Simulation summary

r2SCAN+U predicts that Sr2MnAlO6 (Fm-3m) has a mean Bader charge (Sr) of 1.62 e, a mean Bader charge (Mn) of 2.03 e, a mean Bader charge (Al) of 2.60 e and a mean Bader charge (O) of -1.31 e.
r2SCAN gives NbFeAl (Amm2) a mean Bader charge (Nb) of 0.62 e, a mean Bader charge (Fe) of -1.47 e and a mean Bader charge (Al) of 0.85 e.
r2SCAN gives Sc3Si2 (P4/mbm) a mean Bader charge (Sc) of 1.28 e and a mean Bader charge (Si) of -1.92 e.
r2SCAN gives YSc2Ir9 (R-3m) a mean Bader charge (Y) of 1.85 e, a mean Bader charge (Sc) of 1.71 e and a mean Bader charge (Ir) of -0.59 e.
r2SCAN gives VCrC (P21/c) a mean Bader charge (V) of 1.08 e, a mean Bader charge (Cr) of 0.75 e and a mean Bader charge (C) of -1.83 e.
r2SCAN predicts that Na5Li3Ti5O14 (P1) has a mean Bader charge (Na) of 0.87 e, a mean Bader charge (Li) of 0.90 e, a mean Bader charge (Ti) of 2.30 e and a mean Bader charge (O) of -1.32 e.
r2SCAN gives ScRhIn (Pnma) a mean Bader charge (Sc) of 1.58 e, a mean Bader charge (Rh) of -1.57 e and a mean Bader charge (In) of 0.00 e.
r2SCAN gives SrPdGe2Si (I4mm) a mean Bader charge (Sr) of 1.40 e, a mean Bader charge (Pd) of -0.85 e, a mean Bader charge (Ge) of -0.17 e and a mean Bader charge (Si) of -0.20 e.
r2SCAN+rVV10 predicts that Tl2HgI2Br2 (Ama2) has a mean Bader charge (Tl) of 0.66 e, a mean Bader charge (Hg) of 0.54 e, a mean Bader charge (I) of -0.37 e and a mean Bader charge (Br) of -0.56 e.
r2SCAN gives Y2Be2GeO7 (P-421m) a mean Bader charge (Y) of 2.29 e, a mean Bader charge (Be) of 1.75 e, a mean Bader charge (Ge) of 2.49 e and a mean Bader charge (O) of -1.51 e.
r2SCAN predicts that LiSrInF6 (P312) has a mean Bader charge (Li) of 0.92 e, a mean Bader charge (Sr) of 1.75 e, a mean Bader charge (In) of 2.18 e and a mean Bader charge (F) of -0.81 e.
r2SCAN predicts that PbCd2HfO6 (R3) has a mean Bader charge (Pb) of 2.17 e, a mean Bader charge (Cd) of 1.31 e, a mean Bader charge (Hf) of 2.72 e and a mean Bader charge (O) of -1.25 e.
r2SCAN predicts that CrNi (P4/mmm) has a mean Bader charge (Cr) of 0.58 e and a mean Bader charge (Ni) of -0.58 e.
r2SCAN gives Ba8PtAu4 (R-3m) a mean Bader charge (Ba) of 0.95 e, a mean Bader charge (Pt) of -1.78 e and a mean Bader charge (Au) of -1.45 e.
r2SCAN predicts that Pd8GaTe2 (C2/m) has a mean Bader charge (Pd) of -0.17 e, a mean Bader charge (Ga) of 0.69 e and a mean Bader charge (Te) of 0.33 e.
r2SCAN+U predicts that Ga4V2O9 (P-3c1) has a mean Bader charge (Ga) of 2.00 e, a mean Bader charge (V) of 1.96 e and a mean Bader charge (O) of -1.32 e.
r2SCAN gives Y3AgAu (Cmcm) a mean Bader charge (Y) of 1.27 e, a mean Bader charge (Ag) of -1.53 e and a mean Bader charge (Au) of -2.08 e.
r2SCAN+rVV10 predicts that La4GeAsI2 (P2/m) has a mean Bader charge (La) of 1.42 e, a mean Bader charge (Ge) of -2.03 e, a mean Bader charge (As) of -1.90 e and a mean Bader charge (I) of -0.89 e.
r2SCAN predicts that Pd2RhSi (Fmmm) has a mean Bader charge (Pd) of -0.30 e, a mean Bader charge (Rh) of -0.46 e and a mean Bader charge (Si) of 1.05 e.
r2SCAN predicts that Fe8Sn (I4/mmm) has a mean Bader charge (Fe) of 0.01 e and a mean Bader charge (Sn) of -0.11 e.
r2SCAN predicts that Rb2CrTe3O12 (R-3m) has a mean Bader charge (Rb) of 0.91 e, a mean Bader charge (Cr) of 2.15 e, a mean Bader charge (Te) of 3.48 e and a mean Bader charge (O) of -1.20 e.
r2SCAN predicts that La2Pt15Ag2 (R-3m) has a mean Bader charge (La) of 1.81 e, a mean Bader charge (Pt) of -0.28 e and a mean Bader charge (Ag) of 0.28 e.
r2SCAN+rVV10 gives TlCeP2Se6 (P21/c) a mean Bader charge (Tl) of 0.61 e, a mean Bader charge (Ce) of 1.84 e, a mean Bader charge (P) of 0.41 e and a mean Bader charge (Se) of -0.55 e.
r2SCAN predicts that Y5Au4Ga (P4/mmm) has a mean Bader charge (Y) of 1.69 e, a mean Bader charge (Au) of -1.74 e and a mean Bader charge (Ga) of -1.47 e.